Ti3S2Se4 (P-3m1, no. 164), on the lattice of Ge3S2Se4 | HSE12s | calculated bandgap energy: 0.00 eV
Li2UBr6 (C2/m, no. 12) | HSE06 | calculated bandgap energy: 2.95 eV
Sm3TaO7 (C222_1, no. 20) | GW (G₀W₀@r2SCAN) (remark: 4f levels left out) | calculated bandgap energy: 5.72 eV
Ni0.5Mn0.5TiO3 (R-3), random alloy | HSE06 | calculated bandgap energy: 3.20 eV
Na2SiSO6 (R3, no. 146) | ωB97X | calculated bandgap energy: 11.47 eV